DFT results

We ran r2SCAN meta-GGA on the (011) surface of Ta6Mo5Mn (space group Immm) (ending in Mn over Ta and, on the other side, ending in Ta over Mo, Ta, Mo and Ta) and found that its mean surface energy is 3.09 J/m² and its mean tensile surface stress averaged over directions is 2.3 N/m. We ran r2SCAN meta-GGA on a Cu7Ag(001) slab (space group P4/mmm) (Ag-terminated, with Cu beneath and, on the other side, Cu-terminated, with Cu, Cu, Cu, Cu, Cu and Cu beneath) and found that its mean surface energy is 1.25 J/m² and its mean tensile surface stress averaged over directions is 1.6 N/m. We ran r2SCAN meta-GGA on an YTi4N6(001) slab (space group Cmcm) (N-terminated, with Ti beneath and, on the other side, YN-terminated, with N beneath) and found that its mean surface energy is 1.92 J/m² and its mean tensile surface stress averaged over directions is -1.8 N/m. We ran r2SCAN meta-GGA on an orthorhombic perovskite SrNbO3(010) slab (SrO-terminated, with O beneath and, on the other side, O-terminated, with Nb beneath) and found that its mean surface energy is 1.31 J/m² and its mean tensile surface stress averaged over directions is 1.6 N/m. We ran r2SCAN meta-GGA on an YPd2O4(101) slab (space group I41/a) (O-terminated, with YO beneath and, on the other side, O-terminated, with O and 3 Pd beneath) and found that its mean surface energy is 1.62 J/m² and its mean tensile surface stress averaged over directions is 0.4 N/m. We ran r2SCAN meta-GGA on an ordered Hf0.5Ti0.5N(10-11) slab (space group R-3m) (Hf-terminated, with N beneath and, on the other side, N-terminated, with Ti beneath) and found that its mean surface energy is 2.46 J/m² and its mean tensile surface stress averaged over directions is 0.5 N/m. We ran r2SCAN meta-GGA on the (0001) surface of SrPd5 (space group P6/mmm) (ending in SrPd2 over 3 Pd and, on the other side, ending in 3 Pd over SrPd2) and found that its mean surface energy is 1.46 J/m² and its mean tensile surface stress averaged over directions is 1.1 N/m. We ran r2SCAN meta-GGA on the (001) surface of Sr2Ag3Au (space group Cm) (ending in SrAu over Ag and, on the other side, ending in SrAg over Ag) and found that its mean surface energy is 0.61 J/m² and its mean tensile surface stress averaged over directions is 0.1 N/m. When a Sr2In3Bi3(010) slab (space group Pmmm) (terminated by InBi (out of In3Bi), with Sr2Bi2 beneath and, on the other side, terminated by 2 In (out of In3Bi), with Sr2Bi2 beneath) is calculated with r²SCAN+rVV10, the mean surface energy is 0.64 J/m² and the mean tensile surface stress averaged over directions is 0.6 N/m. We ran r2SCAN meta-GGA on an Y2Rh3Pt(01-12) slab (space group R-3m) (Y-terminated, with RhPt beneath and, on the other side, terminated by 2 Rh, with Y beneath) and found that its mean surface energy is 1.94 J/m² and its mean tensile surface stress averaged over directions is 2.1 N/m. When a LuCo2Ge2(001) slab (space group I4/mmm) (Lu-terminated, with Ge beneath and, on the other side, Ge-terminated, with 2 Co beneath) is calculated with r2SCAN meta-GGA, the mean surface energy is 1.46 J/m² and the mean tensile surface stress averaged over directions is 0.0 N/m. We ran r2SCAN meta-GGA on a DyFe4Al8(110) slab (space group I4/mmm) (terminated by 2 Al, with 2 Al and 2 Fe beneath and, on the other side, DyFe2-terminated, with 2 Al beneath) and found that its mean surface energy is 2.04 J/m² and its mean tensile surface stress averaged over directions is 0.6 N/m.